Within r²SCAN+rVV10, the monoclinic Zn3Mo2O9 (001)/monoclinic LuNbO4 (010) interface is found to have a work of separation of 1.19 J/m², a shortest distance across of 2.21 Å and an interface dipole of -0.69 eV.
Within r²SCAN, Pt2HfGe (space group Cmcm, no. 63) is found to have a volume of 17 Å³/atom.
Within r²SCAN with HSE06 band edges, an Al-for-Ge substitution in CaGeO3 perovskite (space group Pnma, no. 62) is found to have a transition level above valence band (0/-1) of 0.87 eV and a transition level below conduction band (0/-1) of 3.01 eV.
Within GGA-PBEsol, CdPb4S4Se (space group R3m, no. 160) (+2.25% uniaxial strain along [11-20], other dimensions held) is found to have a hole mass (harmonic mean over directions) of 0.207 m_e, an energy relative to the unstrained cell of 3.311 meV/atom and a uniaxial stress, positive in tension of 1.943 GPa.
The 119Sn Mössbauer effect in PdSnSe (space group Pca21, no. 29) was studied in r²SCAN, where its isomer shift against CaSnO3 or SnO2 (Sn) equals 2.17 mm/s, its quadrupole splitting (Sn) equals -1.10 mm/s, its field gradient Vzz (Sn) equals 13.2 ×10²¹ V/m² and its field gradient's asymmetry (Sn) equals 0.27.
Y3Zn2Si (space group P4/mmm, no. 123) was studied in rev-vdW-DF2 (remark: doubtful: it includes the strain energy of another functional's geometry), where its energy of formation equals -0.5 eV/atom.
C4H3KN2O4(100) surface (space group C2/c, no. 15) (terminated by OH over O, from the bulk band edges) was studied in r²SCAN+rVV10, where its surface electron affinity equals 3.0 eV.
An O vacancy in Sc2Mo3O12 (space group Pbcn, no. 60) (site 8d at 0.24 0.32 0.49, in the growth that favours it most) was studied in r²SCAN with HSE06 band edges (remark: further charges may be stable), where its formation energy with Fermi level in mid gap equals 0.60 eV.
Sc3Co2 (space group C2/m) was studied in r²SCAN, where its resistivity times mean free path along worst axis equals 48.9 ×10⁻¹⁶ Ω m².
Mg4Au3As (space group R-3m) was studied in r²SCAN, where its computed band gap equals 0.0 eV.
NaTl2CeBr6 (space group P21/c, no. 14) was studied in r²SCAN+U, where its mean Bader basin volume (Na) equals 9.8 Å³, its mean Bader basin volume (Tl) equals 33.2 Å³, its mean Bader basin volume (Ce) equals 20.9 Å³ and its mean Bader basin volume (Br) equals 41.5 Å³.
Conduction electrons in BaSrAg2P2 (space group P-3m1, no. 164) was studied in r²SCAN with spin–orbit coupling (remark: The undoped crystal's own electrons and holes change the coefficient by 10 μV/K or more up to 10¹⁹ per cm³ at 600 K and up to 10²⁰ at 900 K, and the second set's often at heavier doping and lower temperature too. Those values, of which some even have their sign reversed, hang on the gap, and on giving electrons and holes the same relaxation time. r2SCAN usually makes a gap too narrow. HSE06 gives these bands a gap of 0.72 eV), where its Seebeck coefficient at 900 K (doping 1e+18 per cm³) equals 122 μV/K, its Seebeck coefficient at 900 K (doping 1e+19 per cm³) equals 18 μV/K, its Seebeck coefficient at 900 K (doping 1e+20 per cm³) equals -297 μV/K and its Seebeck coefficient at 900 K (doping 1e+21 per cm³) equals -142 μV/K.
Y3Ru2Rh (space group Cmmm, no. 65) was studied in r²SCAN, where its permittivity at 633 nm (ε1) equals -2.0 and its permittivity at 633 nm (ε2) equals 12.
Within r²SCAN+rVV10, Cu3AgPO2 (space group P1, no. 1) is found to have a density of 6.64 g/cm³, an energy above competing phases of 88 meV/atom, a cohesive energy of 4.33 eV/atom and a states at Fermi level of 0.18 per eV per atom.
Within r²SCAN shifted to the HSE06 gap, CdZn2O3 (space group Cc, no. 9) is found to have a computed onset above band gap of 0.01 eV, an onset of direct absorption at 10 per μm of 2.25 eV, a direct absorption at 589 nm of 8.9 per μm and an efficiency of an ideal solar cell 0.5 μm thick by direct absorption of 28.2 %.
Within r²SCAN with spin–orbit coupling, holes in As2SO6 (space group P21212) is found to have a Seebeck coefficient at 300 K (doping 1e+18 per cm³) of 575 μV/K, a Seebeck coefficient at 300 K (doping 1e+19 per cm³) of 378 μV/K, a Seebeck coefficient at 300 K (doping 1e+20 per cm³) of 188 μV/K and a Seebeck coefficient at 300 K (doping 1e+21 per cm³) of 63 μV/K.
Within r²SCAN+rVV10, Rb4Ag2SbP (space group Amm2) is found to have a nearest neighbours (Ag–P) of 2.44 Å, a nearest neighbours (Ag–Sb) of 2.69 Å, a nearest neighbours (Rb–Rb) of 3.47 Å and a nearest neighbours (Rb–P) of 3.57 Å.
CrRuRhGa (space group F-43m, no. 216) was studied in r²SCAN, where its bulk modulus equals 229 GPa.
Within HSE, NaTlNiF6 (space group P-31c, no. 163) is found to have a computed least direct gap of 4.06 eV, a density of 5.16 g/cm³ and an energy above competing phases of 15 meV/atom.
Within r²SCAN, Mg7Sb (space group Fm-3m, no. 225) is found to have a states at Fermi level with spin-orbit coupling of 0.37 per eV per atom.
Within vdW-DF-C09, an Ir-for-Co substitution in TlCoF6 (space group R-3, no. 148) (1 in 4) (remark: doubtful: it includes the strain energy of another functional's geometry) is found to have a substitution energy of 0.9 eV.
tetragonal CuGaS2 (101) grown on cubic Cu3TaSe4 (110) was studied in r²SCAN+rVV10 with HSE06 band edges, where its valence offset (film less substrate) equals 0.255 eV and its conduction offset (film less substrate) equals 0.0443 eV.
Within r²SCAN+rVV10, C38H20N4O2 (space group P-1, no. 2) is found to have a hole mass (along b) of 1.6 m_e and a hole mass (at 2° from a) of 12 m_e.
Interstitial Li in hexagonal Li3P (in the growth that favours it most) was studied in r²SCAN with HSE06 band edges, where its formation energy with Fermi level at valence band top (charge +1) equals -0.87 eV and its formation energy with Fermi level at valence band top (charge 0) equals 0.40 eV.